First-principles data

Within PBEsol, calcite-type vanadium borate is found to have a cell volume (hexagonal axes, 30 atoms) of 263.7 Å³.

Within r2SCAN+U, Bi₄Ni₂O₉ (P2₁/c) is found to have a cell volume of 782.4 Å³, a number of formula units Z of 4 and a volume per atom of 13.04 Å³.

monoclinic NiCo₂Se₄ (C2/m) was studied in PBEsol, where its cell volume (Z = 2) equals 219.0 Å³.

Within PBE, SnPbSTe (R3m) is found to have a cell volume (hexagonal axes) of 365.2 Å³ and a number of atoms in the cell of 12.